DFT results

With DFT (PBEsol), we obtain for Ca3Ag3SbPAs (space group P-6) a unit cell volume of 191.0 Å³ and a number of formula units Z of 1.